Na2ZrN2 in P-3m1
functional: vdW-DF3-opt2
total spin moment: 0.00 μB per formula unit

Fe8V7O24 in P1, #1
functional: r²SCAN+U
total spin moment: 29.00 μB per formula unit

Cd2ZnTe2Se in Cmc21, #36
functional: r2SCAN
total spin moment: 0.00 μB per formula unit

Ca2CoPt3Ge4 in P-4m2
functional: r2SCAN
total spin moment: 0.00 μB per formula unit

Rb3AlO3 in C2/m, #12
functional: r2SCAN
total spin moment: 0.00 μB per formula unit

Mn3Si4 in I4/mmm
functional: PBEsol
total spin moment: 0.00 μB per formula unit

HfTeS in Pnma
functional: r2SCAN
total spin moment: 0.00 μB per formula unit

Pb2MnFeO6 in I4mm, #107
functional: r²SCAN+rVV10
total spin moment: 7.07 μB per formula unit

MnPt2Cu in P4/mmm, #123
functional: r2SCAN
total spin moment: 0.00 μB per formula unit

Ni3Fe2Co2 in Imm2, #44
functional: PBEsol
remark: another spin order may be lower
total spin moment: 10.13 μB per formula unit

orthorhombic perovskite lanthanum indate
functional: HSE06
total spin moment: 0.00 μB per formula unit

Cs3KPd2C4 in Cm
functional: r2SCAN
total spin moment: 0.00 μB per formula unit